First-principles data

At the r2SCAN level, Sr3Ca12Y (P4/mmm) shows an elastic constant (C11) of 22.6 GPa, an elastic constant (C12) of 14.1 GPa, an elastic constant (C13) of 15.4 GPa, an elastic constant (C33) of 21.0 GPa, an elastic constant (C44) of 13.6 GPa and an elastic constant (C66) of 15.2 GPa.

At the r2SCAN+U+rVV10 level, FrMnBr3 (P6_3/mmc) shows an elastic constant (C11) of 32.9 GPa, an elastic constant (C12) of 11.5 GPa, an elastic constant (C13) of 6.7 GPa, an elastic constant (C33) of 45.5 GPa and an elastic constant (C44) of 5.4 GPa.

At the r2SCAN level, Am(IO3)3 (P2_1/c) shows an elastic constant (C11) of 68.2 GPa, an elastic constant (C12) of 24.5 GPa, an elastic constant (C13) of 15.1 GPa, an elastic constant (C22) of 46.7 GPa, an elastic constant (C23) of 8.3 GPa and an elastic constant (C33) of 75.4 GPa.

At the r2SCAN+U level, Fe10O11 (P-1) shows an elastic constant (C24) of -19.5 GPa, an elastic constant (C25) of 3.5 GPa, an elastic constant (C26) of 3.7 GPa, an elastic constant (C34) of -0.3 GPa, an elastic constant (C35) of 3.5 GPa and an elastic constant (C36) of 9.3 GPa.

At the r2SCAN level, Ba3RhO6 (C2/m) shows an elastic constant (C11) of 157 GPa, an elastic constant (C12) of 55.3 GPa, an elastic constant (C13) of 78.8 GPa, an elastic constant (C22) of 137 GPa, an elastic constant (C23) of 84.7 GPa and an elastic constant (C33) of 123 GPa.

According to r2SCAN, Sc2Rh4GeSi (Amm2) has an elastic constant (C44) of 86.7 GPa, an elastic constant (C55) of 72.6 GPa and an elastic constant (C66) of 72.2 GPa.

At the r2SCAN level, Mn3AlC2 (P6_3/mmc) shows an elastic constant (C11) of 371 GPa, an elastic constant (C12) of 102 GPa, an elastic constant (C13) of 87.5 GPa, an elastic constant (C33) of 315 GPa and an elastic constant (C44) of 99.9 GPa.

At the r2SCAN level, LaPt3Sn (P4mm) shows an elastic constant (C11) of 174 GPa, an elastic constant (C12) of 82.1 GPa, an elastic constant (C13) of 90.0 GPa, an elastic constant (C33) of 186 GPa, an elastic constant (C44) of 44.5 GPa and an elastic constant (C66) of 53.5 GPa.

At the r2SCAN level, Sc3Ni2PdSn3 (P-62m) shows an elastic constant (C11) of 193 GPa, an elastic constant (C12) of 76.0 GPa, an elastic constant (C13) of 92.4 GPa, an elastic constant (C33) of 129 GPa and an elastic constant (C44) of 79.4 GPa.

According to r2SCAN, Ag4CdGe2S7 (Cc) has an elastic constant (C11) of 76.1 GPa, an elastic constant (C12) of 39.6 GPa, an elastic constant (C13) of 48.5 GPa, an elastic constant (C22) of 64.9 GPa, an elastic constant (C23) of 43.1 GPa and an elastic constant (C33) of 79.2 GPa.

According to r2SCAN, NbMoRu (P4/nmm) has an elastic constant (C11) of 406 GPa, an elastic constant (C12) of 169 GPa, an elastic constant (C13) of 160 GPa, an elastic constant (C33) of 360 GPa, an elastic constant (C44) of 70.1 GPa and an elastic constant (C66) of 112 GPa.

According to r2SCAN, Pd2CuSn (Fm-3m) has an elastic constant (C11) of 161 GPa, an elastic constant (C12) of 158 GPa and an elastic constant (C44) of 74.4 GPa.

At the r2SCAN level, Ca2AgIrO6 (P1) shows an elastic constant (C44) of 35.9 GPa, an elastic constant (C55) of 38.8 GPa, an elastic constant (C66) of 48.5 GPa, an elastic constant (C14) of 16.2 GPa, an elastic constant (C15) of -9.0 GPa and an elastic constant (C16) of 1.6 GPa.

According to r2SCAN, Ag3PtF7 (Cm) has an elastic constant (C46) of -3.6 GPa.

According to r2SCAN, BiSc4Se3 (Pmmm) has an elastic constant (C44) of 28.8 GPa, an elastic constant (C55) of 78.9 GPa and an elastic constant (C66) of 25.7 GPa.

According to r2SCAN, V2MnGa (Immm) has an elastic constant (C44) of 77.5 GPa, an elastic constant (C55) of 116 GPa and an elastic constant (C66) of 86.2 GPa.